Computed values

Q: What does r²SCAN give for strontium copper bismuth sulfide (SrCuBiS3) (P21/m, No. 11)?
A: The unit cell volume is 284.7 Å³ and the number of atoms in the cell is 12.

Q: What does GGA-PBEsol give for gallium vanadium nitride (Ga3V3N8) (P-6, No. 174)?
A: The unit cell volume (14 atoms) is 179.8 Å³.

Task: estimate the r²SCAN result for cobalt fluoride (CoF3) (R-3c, No. 167).
Answer: volume of the conventional unit cell (hexagonal axes, Z = 6) 288.0 Å³

Task: estimate the GGA-PBEsol result for Ti2Mo2SiB6 (Cmmm).
Answer: unit cell volume 204.8 Å³ and number of formula units Z 2

Q: What does r²SCAN give for CsSbTeO6 (Imma, No. 74)?
A: The cell volume (36 atoms) is 536.0 Å³.

Q: What does GGA-PBE give for tiemannite (HgSe)?
A: The unit cell volume is 246.1 Å³, the number of atoms in the cell is 8 and the volume per atom is 30.76 Å³.

Task: estimate the r²SCAN result for BaTi(PO4)2 (C2/m).
Answer: volume of the unit cell 333.1 Å³ and number of atoms in the cell 24

Q: What does BEEF-vdW give for MnZnGa4O8 (F-43m)?
A: The unit cell volume (56 atoms) is 620.3 Å³.

Q: What does GGA-PBEsol give for tin lead selenide (Sn3PbSe4) (Pm-3m, No. 221)?
A: The cell volume is 213.8 Å³ and the number of atoms in the cell is 8.

Q: What does r²SCAN give for intermetallic MgZn3Zr4Rh4 (I4mm, No. 107)?
A: The unit cell volume is 400.2 Å³ and the number of formula units Z is 2.

Q: What does r2SCAN+U give for Tl2VF6 (I4/mmm)?
A: The unit cell volume (18 atoms) is 310.0 Å³.

Q: What does r²SCAN give for intermetallic Nb2Pt3 (I4/mmm, No. 139)?
A: The unit cell volume (Z = 2) is 159.9 Å³.